We ran r2SCAN meta-GGA on cubic perovskite potassium niobate and found that its volume of the unit cell (5 atoms) is 63.80 Å³.
We ran SevenNet-0 (machine-learned potential) on BaCaZr2O6 in P4/mmm and found that its volume of the unit cell is 149.1 Å³ and its number of formula units Z is 1.
We ran r2SCAN meta-GGA on Y$_{5}$AgZnBi in Fmmm and found that its volume of the unit cell (64 atoms) is 1739 Å³.
We ran r2SCAN meta-GGA on dolomite-type SrMg(CO$_{3}$)$_{2}$ and found that its volume of the unit cell (hexagonal axes, Z = 3) is 343.8 Å³.
When WSeO6 in Pmma is calculated with DFT (PBE), the volume of the unit cell is 232.2 Å³ and the number of atoms in the cell is 16.
When boron arsenide in P6$_{3}$/mmc is calculated with rev-vdW-DF2, the volume of the unit cell is 72.80 Å³ and the number of atoms in the cell is 4.
When LiBiMoO$_{6}$ in Imma is calculated with r2SCAN meta-GGA, the volume of the unit cell (36 atoms) is 569.0 Å³.
When Sr$_{2}$(HSO$_{4}$)$_{2}$(SO$_{4}$) in C2/c is calculated with r²SCAN+rVV10, the volume of the unit cell (76 atoms) is 953.8 Å³.
When Pt$_{3}$Pb$_{2}$TeS in R3m is calculated with MACE-MPA-0 (machine-learned potential), the volume of the unit cell (hexagonal axes, Z = 3) is 495.4 Å³ and the volume per atom is 23.59 Å³.
When La$_{2}$RuOs$_{3}$ in R$\bar{3}$m is calculated with r²SCAN+rVV10, the volume of the unit cell (hexagonal axes, Z = 3) is 342.0 Å³.
We ran MACE-MPA-0 (machine-learned potential) on Hf$_{4}$CrC$_{2}$N$_{3}$ in I4mm (remark: not the ground state) and found that its volume of the unit cell is 226.4 Å³ and its number of atoms in the cell is 20.
We ran r2SCAN meta-GGA on Fe$_{2}$Ni$_{3}$Pd$_{4}$ in C2/m and found that its volume of the unit cell is 234.2 Å³, its number of atoms in the cell is 18 and its volume per atom is 13.01 Å³.
We ran r2SCAN meta-GGA on Y2Rh3Al in R-3m and found that its volume of the unit cell (hexagonal axes) is 319.7 Å³ and its number of atoms in the cell is 18.
When BaGeO in R$\bar{3}$m is calculated with DFT-LDA, the volume of the unit cell (hexagonal axes) is 421.6 Å³ and the number of formula units Z is 6.
When Cs$_{2}$SrZn$_{2}$S$_{4}$ in C2/m is calculated with PET-MAD-S 1.6 (machine-learned potential), the volume of the unit cell (Z = 2) is 508.2 Å³ and the volume per atom is 28.23 Å³.
When LaCN$_{2}$Cl in P2$_{1}$/m is calculated with DFT (PBEsol), the volume of the unit cell (Z = 2) is 155.5 Å³.
We ran r²SCAN+rVV10 on In$_{4}$I$_{4}$Br in C2/m and found that its volume of the unit cell is 695.5 Å³ and its number of atoms in the cell is 18.
We ran r²SCAN+rVV10 on TeSe3O in P1 and found that its volume of the unit cell is 272.3 Å³, its number of formula units Z is 2 and its volume per atom is 27.23 Å³.
When CSi$_{3}$ in R3m is calculated with GFN1-xTB (tight binding), the volume of the unit cell (hexagonal axes, Z = 6) is 389.5 Å³ and the volume per atom is 16.23 Å³.
We ran rVV10 on BN in F-43m and found that its volume of the unit cell (Z = 4) is 48.10 Å³ and its volume per atom is 6.013 Å³.
When Ag2Zn2In2Se3S3 in P1 is calculated with DFT (PBEsol) (remark: doubtful: it relaxed to a cell whose proportions differ from the given one's by over 8%), the volume of the unit cell is 285.2 Å³, the number of atoms in the cell is 12 and the volume per atom is 23.77 Å³.
When barium metaplumbate in Pnma is calculated with r²SCAN+rVV10, the volume of the unit cell is 344.2 Å³, the number of atoms in the cell is 20 and the volume per atom is 17.21 Å³.
When La$_{4}$Mo$_{6}$O$_{19}$ in I23 is calculated with r2SCAN meta-GGA, the volume of the unit cell (58 atoms) is 740.1 Å³ and the volume per atom is 12.76 Å³.
We ran DFT-LDA on CaCdPb in P$\bar{6}$2m and found that its volume of the unit cell is 232.6 Å³, its number of formula units Z is 3 and its volume per atom is 25.84 Å³.